Calculated properties

Formula	Symmetry	Functional	Mean Bader effective charge Q_B of K [e]	Mean Bader effective charge Q_B of Fe [e]	Mean Bader effective charge Q_B of Al [e]	Mean Bader effective charge Q_B of F [e]
monoclinic KFeAlF6	C2/c	r2SCAN+U	0.92	1.60	2.63	-0.86